Calculated properties

## monoclinic Ni4 Si1 V3 (space group No. 6)
PBE results
remark: another spin order may be lower
magnetic moment: 1.98 μB per formula unit

## tetragonal Ag1 Cu1 Se4 V2 (space group No. 82)
r²SCAN+rVV10 results
magnetic moment: 4.0 μB per formula unit

## tetragonal Ba2 Hf1 Li2 O8 Sc2 Sr2 Te2 (space group No. 139)
r2SCAN results
magnetic moment: 0.00 μB per formula unit

## orthorhombic H4 Rb2 Zn1 (space group No. 62)
r2SCAN results
magnetic moment: 0.00 μB per formula unit

## orthorhombic CaGa2O4 (calcium gallate) (space group No. 63)
r2SCAN results
magnetic moment: 0.00 μB per formula unit

## orthorhombic Cu1 F8 Ta1 (space group No. 20)
r²SCAN+rVV10 results
magnetic moment: 0.00 μB per formula unit

## rhombohedral Lu1 Mo1 N3 (space group No. 161)
r²SCAN+rVV10 results
magnetic moment: 0.00 μB per formula unit

## hexagonal Be1 Sb1 Zr1 (space group No. 194)
r2SCAN results
magnetic moment: 0.00 μB per formula unit

## cubic Ga6 Hf4 Pt6 Ru1 (space group No. 229)
r2SCAN results
magnetic moment: 0.00 μB per formula unit

## HfFe6Ge6 (space group P6/mmm)
PBEsol results
remark: other calculations of this phase find no net moment
magnetic moment: 7.81 μB per formula unit

## α-MoSi2 (space group I4/mmm)
r2SCAN results
magnetic moment: 0.00 μB per formula unit

## tetragonal As1 Cr1 Li1 (space group No. 129)
PBE results
magnetic moment: 0.00 μB per formula unit

## orthorhombic As2 Ni1 Pr1 (space group No. 67)
r2SCAN results
remark: 4f moments left out
magnetic moment: 0.00 μB per formula unit

## orthorhombic Ca2 Sb2 Sr1 (space group No. 62)
r2SCAN results
magnetic moment: 0.00 μB per formula unit

## orthorhombic Fe5 Ni3 Pd1 Pt1 (space group No. 38)
PBEsol results
remark: another spin order may be lower
magnetic moment: 15.99 μB per formula unit

## Y7NiPd2H (space group Cmc21)
r2SCAN results
magnetic moment: 3.09 μB per formula unit